Simulation summary

With r2SCAN, we obtain for monoclinic Ca₃Hf₂NbN₆ in C2/m, no. 12 an electronic DOS at the Fermi energy of 0.17 per eV per atom. With r2SCAN, we obtain for tetragonal TaNb₁₄Zn in P4/mmm, no. 123 an electronic DOS at the Fermi energy of 1.11 per eV per atom. With r2SCAN, we obtain for Nb5Ru4Si4 in I4/m an electronic DOS at the Fermi energy of 0.44 per eV per atom. Calculations on Y4BeI5 in C2/m with r²SCAN+rVV10 yield an electronic DOS at the Fermi energy of 0.31 per eV per atom. With r2SCAN, we obtain for monoclinic Mo₂Rh₅Pt₅ in C2/m, no. 12 an electronic DOS at the Fermi energy of 0.74 per eV per atom. Calculations on triclinic ZnGe₁₂Si₁₆P₃ in P1, no. 1 with r2SCAN yield an electronic DOS at the Fermi energy of 0.15 per eV per atom. Calculations on Y6Fe in Pnma with r2SCAN yield an electronic DOS at the Fermi energy of 0.77 per eV per atom. With r2SCAN, we obtain for tetragonal Ca₂Pd₄ZnSn₃ in P-4m2, no. 115 an electronic DOS at the Fermi energy of 0.45 per eV per atom. With r2SCAN, we obtain for pyrochlore bismuth iridate an electronic DOS at the Fermi energy of 0.37 per eV per atom. Calculations on rhombohedral Sc₄Ir₂Ag in R-3m, no. 166 with r2SCAN yield an electronic DOS at the Fermi energy of 0.59 per eV per atom. Calculations on orthorhombic HfMn₂SiC in Cmcm, no. 63 with r2SCAN yield an electronic DOS at the Fermi energy of 0.50 per eV per atom. With r2SCAN, we obtain for monoclinic CaAgGe₂ in P2₁/m, no. 11 an electronic DOS at the Fermi energy of 0.24 per eV per atom. With r2SCAN, we obtain for rhombohedral ScCu₄P₂ in R-3m, no. 166 an electronic DOS at the Fermi energy of 0.18 per eV per atom. Calculations on CeSc3Ru3 in R3m with r2SCAN yield an electronic DOS at the Fermi energy of 0.46 per eV per atom. With r2SCAN, we obtain for monoclinic NiRhS₄ in P2₁/c, no. 14 an electronic DOS at the Fermi energy of 0.46 per eV per atom. With r2SCAN, we obtain for tetragonal Hf₂MnPd₉ in P4/mmm, no. 123 an electronic DOS at the Fermi energy of 0.30 per eV per atom. Calculations on orthorhombic lanthanum trialuminide in Cmcm, no. 63 with r2SCAN yield an electronic DOS at the Fermi energy of 0.22 per eV per atom. Calculations on orthorhombic La₄As₃F in Cmmm, no. 65 with r²SCAN+rVV10 yield an electronic DOS at the Fermi energy of 0.41 per eV per atom. With r2SCAN, we obtain for Mg5Au2Ge in Pbam an electronic DOS at the Fermi energy of 0.28 per eV per atom. With r2SCAN, we obtain for orthorhombic WRh₆Zn₅ in Cmmm, no. 65 an electronic DOS at the Fermi energy of 0.36 per eV per atom. Calculations on monoclinic Mg₃PdIn in C2/m, no. 12 with r2SCAN yield an electronic DOS at the Fermi energy of 0.25 per eV per atom. With r2SCAN, we obtain for B11 TiCu an electronic DOS at the Fermi energy of 0.58 per eV per atom. With r2SCAN, we obtain for orthorhombic Ti₃TaC₄ in Cmmm, no. 65 an electronic DOS at the Fermi energy of 0.21 per eV per atom. With r2SCAN, we obtain for Ti2NbC in R-3m an electronic DOS at the Fermi energy of 1.02 per eV per atom. With r2SCAN, we obtain for monoclinic Sc₈CuSe₃ in Pm, no. 6 an electronic DOS at the Fermi energy of 0.79 per eV per atom. With r2SCAN, we obtain for orthorhombic CuCo₃Sn₂S₈ in Imm2, no. 44 an electronic DOS at the Fermi energy of 0.12 per eV per atom. With r2SCAN, we obtain for orthorhombic CoRhSb₂ in Pmma, no. 51 an electronic DOS at the Fermi energy of 0.46 per eV per atom. With r2SCAN, we obtain for tetragonal Fe₈Sn in I4/mmm, no. 139 an electronic DOS at the Fermi energy of 0.69 per eV per atom. Calculations on tetragonal SrIrSi₃ in I4mm, no. 107 with r2SCAN yield an electronic DOS at the Fermi energy of 0.35 per eV per atom. Calculations on Sc2Pd5Au in Pbam with r2SCAN yield an electronic DOS at the Fermi energy of 0.22 per eV per atom. With r²SCAN+rVV10, we obtain for trigonal Sn₄AsTe₇ in P-3m1, no. 164 an electronic DOS at the Fermi energy of 0.39 per eV per atom. With r2SCAN, we obtain for Mg4ZnGa2 in R-3m an electronic DOS at the Fermi energy of 0.36 per eV per atom.